Calculated properties

According to r²SCAN+rVV10, Ba₂AuZrTe₅ (Cmc2₁) has a unit cell volume of 1189 Å³ and a number of formula units Z of 4.

According to GGA-PBEsol, In₃N₂As (P6₃mc) has a unit cell volume (Z = 2) of 228.8 Å³.

At the r²SCAN+D3(BJ)-ATM level, InZn (I4₁/amd) shows a unit cell volume (Z = 4) of 158.7 Å³ and a volume per atom of 19.84 Å³.

At the r2SCAN meta-GGA level, Ba₂NdAlO₅ (P2₁) shows a unit cell volume of 302.2 Å³, a number of atoms in the cell of 18 and a volume per atom of 16.79 Å³.

According to r²SCAN+U, Tl₃CoCl₆ (P2₁/c) has a unit cell volume of 544.0 Å³ and a number of formula units Z of 2.

According to r²SCAN+rVV10, Mg2MnF6 (P42/mnm) has a unit cell volume of 206.1 Å³ and a number of formula units Z of 2.

According to r²SCAN-L, NbNi2Al3 (P4/mmm) has a unit cell volume (Z = 1) of 80.09 Å³.

According to GGA-PBE, TaVC₂ (P4/mmm) has a unit cell volume (Z = 1) of 41.13 Å³.

At the HSE06 hybrid DFT level, AgAu3Al4O8 (R-3m) shows a unit cell volume (hexagonal axes) of 532.7 Å³ and a number of atoms in the cell of 48.

According to r²SCAN-L, Ta4AlC3 (P63/mmc) has a unit cell volume (Z = 2) of 205.9 Å³ and a volume per atom of 12.87 Å³.

According to r2SCAN meta-GGA, NbPSe (Immm) has a unit cell volume of 211.1 Å³ and a number of atoms in the cell of 12.

At the r²SCAN+rVV10 level, BeBrCl (Ima2) shows a unit cell volume of 290.0 Å³, a number of atoms in the cell of 12 and a volume per atom of 24.17 Å³.

According to r²SCAN+D4, rhombohedral yttrium oxide chloride has a unit cell volume (hexagonal axes) of 349.7 Å³ and a number of atoms in the cell of 18.

At the MACE-MPA-0 (machine-learned potential) level, aluminum orthotantalate (P2/c) shows a unit cell volume (Z = 2) of 124.2 Å³.

According to r²SCAN+rVV10, kagome CsTi₃Bi₅ has a unit cell volume (Z = 1) of 272.1 Å³.

At the GGA-PBE level, zirconium (Fm3̄m) shows a unit cell volume of 92.83 Å³, a number of atoms in the cell of 4 and a volume per atom of 23.21 Å³.

At the r²SCAN+rVV10 level, PdAu₄ (Immm) shows a unit cell volume (Z = 2) of 166.8 Å³.

According to DFT-LDA, Fe₂CoPd₃Ni₂ (Pmmm) has a unit cell volume of 95.77 Å³ and a number of atoms in the cell of 8.

According to PET-OMat-S+D3(BJ) (machine-learned potential), Li₂Ti₇Nb₆O₃₀ (P3) has a unit cell volume of 538.1 Å³ and a number of atoms in the cell of 45.

At the r²SCAN+rVV10 level, Bi3Se4 (R-3m) shows a unit cell volume (hexagonal axes) of 610.9 Å³ and a number of atoms in the cell of 21.

At the r2SCAN meta-GGA level, NaCaVO₄ (Cmcm) shows a unit cell volume of 387.5 Å³ and a number of formula units Z of 4.

At the SevenNet-l3i5 (machine-learned potential) level, PbSi₄C₅ (R3m) shows a unit cell volume (hexagonal axes, Z = 3) of 356.7 Å³.

According to GGA-PBEsol, Ti₂MoPt (Fm3̄m) has a unit cell volume of 239.5 Å³, a number of atoms in the cell of 16 and a volume per atom of 14.97 Å³.

At the r2SCAN meta-GGA level, SmCo2B2 (I4/mmm) shows a unit cell volume (Z = 2) of 122.6 Å³ and a volume per atom of 12.26 Å³.